Computed values

formula  symmetry  system  theory  remark  result
Sr6Os2ON6  R-3  -  r2SCAN  -  plasma frequency 0.52 eV; root-mean-square Fermi velocity 0.86 ×10⁵ m/s; figure of merit ρ0λ 185 ×10⁻¹⁶ Ω m²; plasma frequency along the direction where it is lowest 0.23 eV; maximum Drude plasma frequency 0.61 eV; resistivity scaling figure of merit ρλ for the best axis 135 ×10⁻¹⁶ Ω m²
ScHf2AlC  P4/mmm  -  r2SCAN  -  minimum Sc–C interatomic distance 2.22 angstrom; minimum Hf–C interatomic distance 2.23 angstrom; minimum Hf–Al interatomic distance 3.15 angstrom
La4ScTe5  R-3m  -  r2SCAN+rVV10  -  average imaginary part of the interband relative permittivity (800–2500 nm) 4.9
SrLaSn6  P4/mmm  -  r2SCAN  -  shear modulus 27.8 GPa; Young's modulus of elasticity 70.9 GPa; Poisson ratio 0.27; mass density 6.96 g/cc; B 52.2 GPa; universal anisotropy index A^U 0.26
Sr6Cu3P5  P4_2mc  -  r2SCAN+SOC  -  valence-band spin splitting Δv 0.00 meV; conduction-band spin splitting 0.00 meV
neodymium oxychloride  P4/nmm  magnesium-for-neodymium substitution  r2SCAN with HSE06 band edges  further charges may be stable; 4f levels left out  charge-state transition level (2+/0) referenced to the VBM 0.76 eV; charge-state transition level (2+/0) under the CBM 5.31 eV; charge-state transition level (0/1-) referenced to the VBM 1.02 eV; charge-state transition level (0/1-) under the CBM 5.04 eV
FePt2  Cmcm  -  r2SCAN  -  site-projected magnetic moment of Fe 3.38 μB
CaLa4Te5  I4/mmm  -  r2SCAN+rVV10  -  shear modulus 25.5 GPa; Young's modulus of elasticity 66.5 GPa; Poisson ratio 0.30; mass density 6.13 g/cc; B 56.6 GPa; universal anisotropy index A^U 3.9
RbMo6Se7  R-3  -  r2SCAN  -  ΔEf -0.74 eV per atom
Y4RhSb  P2_1/m  -  r2SCAN  -  ΔEf -0.76 eV per atom
Fe3Se4  Fd-3m  -  r2SCAN  not the ground state; doubtful  lowest zone-center optical phonon frequency (negative if imaginary) -201.8 cm⁻¹
Pd2Cu3  C2/m  -  r2SCAN  -  volume 12.9 Å³/atom